Calculated properties

We ran PBEsol+DMFT on Ba2V2Ni2As3P (C2) and found that its maximum dynamically screened moment of a d shell in the paramagnetic state is 0.990 μ_B, its largest instantaneous d-shell magnetic moment is 2.108 μ_B and its effective mass enhancement is 1.971. We ran PBEsol+DMFT on NbHfN$_{2}$ (P-6m2, #187) (1/1 superlattice) and found that its maximum dynamically screened moment of a d shell in the paramagnetic state is 0.000 μ_B, its largest instantaneous d-shell magnetic moment is 1.575 μ_B and its effective mass enhancement is 1.021. When TiSn2O6 (P-31m) (on the lattice of ZrSn2O6) is calculated with PBEsol+DMFT, the maximum dynamically screened moment of a d shell in the paramagnetic state is 0.000 μ_B and the largest instantaneous d-shell magnetic moment is 1.121 μ_B. We ran PBEsol+DMFT on Y3NiAl3Ge2 (P-62m) and found that its maximum dynamically screened moment of a d shell in the paramagnetic state is 0.074 μ_B, its largest instantaneous d-shell magnetic moment is 1.006 μ_B and its effective mass enhancement is 1.066. We ran PBEsol+DMFT on TiPdSi (Pnma) and found that its maximum dynamically screened moment of a d shell in the paramagnetic state is 0.109 μ_B, its largest instantaneous d-shell magnetic moment is 1.629 μ_B and its effective mass enhancement is 1.155. When Pd$_{5}$Ba$_{6}$O$_{15}$ (R32, #155) is calculated with PBEsol+DMFT, the maximum dynamically screened moment of a d shell in the paramagnetic state is 1.663 μ_B and the largest instantaneous d-shell magnetic moment is 1.748 μ_B. We ran PBEsol+DMFT on Ni$_{6}$VGe$_{6}$ (P6/mmm, #191) and found that its maximum dynamically screened moment of a d shell in the paramagnetic state is 1.463 μ_B, its largest instantaneous d-shell magnetic moment is 2.339 μ_B and its effective mass enhancement is 1.967. When CoIr (Fddd, #70) is calculated with PBEsol+DMFT, the maximum dynamically screened moment of a d shell in the paramagnetic state is 0.475 μ_B, the largest instantaneous d-shell magnetic moment is 1.566 μ_B and the effective mass enhancement is 1.586. When Ba2MoO4 (I4/mmm) is calculated with PBEsol+DMFT, the maximum dynamically screened moment of a d shell in the paramagnetic state is 0.943 μ_B, the largest instantaneous d-shell magnetic moment is 1.888 μ_B and the effective mass enhancement is 2.088. When hcp Pd (P63/mmc) is calculated with PBEsol+DMFT, the maximum dynamically screened moment of a d shell in the paramagnetic state is 0.141 μ_B, the largest instantaneous d-shell magnetic moment is 0.735 μ_B and the effective mass enhancement is 1.313. When SnPdTe$_{2}$ (R-3m, #166) is calculated with PBEsol+DMFT, the maximum dynamically screened moment of a d shell in the paramagnetic state is 0.052 μ_B, the largest instantaneous d-shell magnetic moment is 0.738 μ_B and the effective mass enhancement is 1.028. We ran PBEsol+DMFT on Co2Ge (Pnma) (+1.6% uniaxial strain along [010]) and found that its maximum dynamically screened moment of a d shell in the paramagnetic state is 0.363 μ_B, its largest instantaneous d-shell magnetic moment is 1.441 μ_B and its effective mass enhancement is 1.671. When MgRh2In (Fm-3m) is calculated with PBEsol+DMFT, the maximum dynamically screened moment of a d shell in the paramagnetic state is 0.054 μ_B and the largest instantaneous d-shell magnetic moment is 1.085 μ_B. We ran PBEsol+DMFT on MnGaB (Cmmm) and found that its maximum dynamically screened moment of a d shell in the paramagnetic state is 0.368 μ_B, its largest instantaneous d-shell magnetic moment is 1.879 μ_B and its effective mass enhancement is 1.488. When MnIr$_{5}$ (Pm, #6) (at a pressure of 4 GPa) is calculated with PBEsol+DMFT, the maximum dynamically screened moment of a d shell in the paramagnetic state is 1.563 μ_B, the largest instantaneous d-shell magnetic moment is 2.572 μ_B and the effective mass enhancement is 1.716. When NiTa (P4/nmm, #129) (+1.5% (001) biaxial strain) is calculated with PBEsol+DMFT, the maximum dynamically screened moment of a d shell in the paramagnetic state is 0.033 μ_B, the largest instantaneous d-shell magnetic moment is 1.044 μ_B and the effective mass enhancement is 1.110.